Computed values

PET-OMat-S (machine-learned potential) run on Al2CuRh (P4/mmm, no. 123) finished: unit cell volume (4 atoms) = 53.78 Å³
r2SCAN run on Al4RuNi2 (R3m, no. 160) finished: volume of the unit cell (hexagonal axes, Z = 3) = 282.5 Å³
AM05 run on lithium aluminum disulfide (I-42d, no. 122) finished: unit cell volume (Z = 4) = 317.8 Å³, volume per atom = 19.86 Å³
r2SCAN run on ScCuBaSeS2 (Cmcm, no. 63) finished: volume of the conventional unit cell = 543.1 Å³, number of atoms in the cell = 24, volume per atom = 22.63 Å³
PBEsol run on güggenite (Cu2MgO3) finished: cell volume V = 119.1 Å³, number of formula units Z = 2, volume per atom = 9.929 Å³
r2SCAN+U+rVV10 run on MnCa2I6 (R-3, no. 148) finished: unit cell volume (hexagonal axes) = 1029 Å³, number of formula units Z = 3
OFR2 run on zirconium orthogermanate (I-4m2, no. 119) finished: cell volume V = 149.4 Å³, number of formula units Z = 2
r2SCAN+rVV10 run on W2Nb5Pd2N6 (R3m, no. 160) finished: volume of the conventional unit cell (hexagonal axes, Z = 3) = 522.4 Å³, volume per atom = 11.61 Å³